hexagonal gold scandium oxide AuScO2 (space group P63/mmc); DFT-r2SCAN; theoretical E_gap: 2.24 eV
orthorhombic V2NiPt3 intermetallic (space group Cmmm); DFT-r2SCAN; main component Vzz of the EFG tensor at V: 3.74 ×10²¹ V/m²; EFG asymmetry parameter η at the V site: 0.01; V quadrupolar coupling magnitude: 4.70 MHz; maximum vanadium nuclear quadrupole resonance (NQR) frequency: 1.01 MHz; main component Vzz of the EFG tensor at Ni: 1.89 ×10²¹ V/m²; EFG asymmetry parameter η at the Ni site: 0.57
Li3Ni3FeO8 (space group P-1); r²SCAN+U; depth of the other spin channel's band edge below the valence band maximum: 0.36 eV; opposite-spin conduction band edge above the CBM: 0.21 eV
MgMnFeS3 (space group P1); r²SCAN+rVV10; cell volume per atom: 17.6 Å3/atom
orthorhombic SrIrAl4 intermetallic (space group Pmma); DFT-r2SCAN; C_abs/V of a small sphere in water (400–700 nm): 11 μm²/μm³; C_abs/V of a small sphere in water (700–1350 nm): 5.8 μm²/μm³
monoclinic S3 Se3 Zr2 (space group Pm); r²SCAN+rVV10; mh* (DOS): 1.2 m₀; effective density of states at the valence band edge at room temperature: 3.1e+19 per cm³; energy separation ΔE to the next valence band: 0.21 eV
triclinic vanadium(IV) oxyfluoride (space group P1); r²SCAN+U shifted to the HSE06 gap; refractive index at 589 nm nearly normal to the ab plane: 1.66; index of refraction at 44° to the b-axis for a wavelength of 589 nm: 1.81; RI at 589 nm (vibration direction 44° from a): 2.14
rhombohedral Lu2 O12 S3 (space group R-3c); DFT-r2SCAN; E_above_hull: 0.0 meV/atom; cohesive energy (E_coh): 5.33 eV atom⁻¹; calculated density: 3.81 g/cm3
tetragonal lanthanum ruthenium palladium silicide LaRuPdSi2 (space group I-4m2); DFT-r2SCAN (remark: metallic, and in good metals electrons carry most of the heat); K/μ: 1.61; longitudinal sound velocity vL: 5.61 km s⁻¹; transverse sound velocity: 3.27 km s⁻¹; Debye sound velocity vD: 3.63 km s⁻¹; Debye temperature θD: 413 K; minimum phonon thermal conductivity: 0.99 W/m-K
trigonal potassium nickel ruthenium chloride KNiRuCl6 (space group P312); r²SCAN+U+rVV10; per-atom electron population of the occupied Cl(3p) states: 5.5; occupied Cl 3p band centre relative to the VBM: -3.40 eV
Ni2Ga2Ge2O9 (space group P-3c1); r²SCAN+U; maximum local moment m_max: 1.67 μB; μ_0M_s: 0.00 T; energy of the lowest non-ferromagnetic order relative to the ferromagnetic state: -3 meV per magnetic atom
tetragonal scandium technetium aluminum silicide Sc4Tc2AlSi (space group P4/mmm), (100) facet; DFT-r2SCAN; surface formation energy: 1.67 J/m2
tetragonal zirconium indium nitride Zr4In2N (space group I41/amd); DFT-r2SCAN; ΔHf: -0.83 eV atom⁻¹
monoclinic B1 S3 Tl3 (space group P21/m); DFT-r2SCAN; elastic stiffness constant C11: 19.6 GPa; elastic stiffness constant C12: 10.9 GPa; elastic stiffness constant C13: 12.5 GPa; elastic stiffness constant C22: 35.1 GPa; elastic stiffness constant C23: 12.2 GPa; elastic stiffness constant C33: 34.5 GPa
triclinic Cu4 O12 P3 (space group P-1); DFT-HSE06; theoretical E_gap: 1.52 eV
monoclinic Ca1 Ge2 O6 Zn1 (space group C2/c); DFT-r2SCAN; vibrational Helmholtz free energy at 50 K: 71 meV/atom; vibrational Helmholtz free energy at 100 K: 69 meV/atom; vibrational Helmholtz free energy at 200 K: 60 meV/atom; vibrational Helmholtz free energy at 298 K: 43 meV/atom; vibrational Helmholtz free energy at 600 K: -43 meV/atom; vibrational Helmholtz free energy at 1000 K: -211 meV/atom
Ca8Mn5Ti3O24 (space group P4/mmm); r²SCAN+U shifted to the HSE06 gap; refractive index at 589 nm (E ⊥ c): 2.60; refractive index at 589 nm for light polarized along c: 2.54
tetragonal Al2 Si1 Te1 (space group I-42d), B_Si, at the defect's most favorable μ limit; r²SCAN+rVV10 with HSE06 band edges; formation energy (EF = Eg/2): 0.82 eV
hexagonal LiMnO4·3H2O (space group P63mc); r²SCAN+rVV10; shear modulus: 17.0 GPa; elastic modulus (E): 42.5 GPa; Poisson's ratio ν: 0.25; calculated density: 2.28 g/cm3; bulk modulus of elasticity: 27.1 GPa; universal anisotropy factor AU: 0.41 [expt.: density 2.06 g/cm³]
tetragonal indium tin sulfide In2SnS (space group I-42d), T = 300 K; r²SCAN+rVV10; lattice thermal conductivity along the a axis: 4.4 W/m-K; lattice thermal conductivity along the b axis: 4.4 W/m-K; c-axis lattice thermal conductivity: 4.2 W/m-K
hexagonal Zr9Mo4Co intermetallic (space group P63/mmc), (11-20) facet, spin-paired calculation; DFT-r2SCAN; surface formation energy: 2.10 J/m2
orthorhombic BaPd2Sn intermetallic (space group Pmmn); DFT-r2SCAN; magnetization M: 0.00 Bohr magnetons per atom
orthorhombic manganese nickel arsenide MnNiAs (space group Pnma), (111) facet; DFT-r2SCAN; surface formation energy: 1.05 J/m2
PrMoO4Cl (space group P21/c); r²SCAN shifted to the HSE06 gap (remark: 4f levels left out); photon energy at which the direct absorption coefficient reaches 1 μm⁻¹: 4.52 eV; theoretical absorption onset relative to the band gap: 0.48 eV; photon energy at which the direct absorption coefficient reaches 10 μm⁻¹: 4.88 eV; absorption coefficient at 589 nm from direct transitions: 0.00 per μm; ideal solar cell efficiency for a 0.5 μm thick absorber with direct absorption only: 0.0 %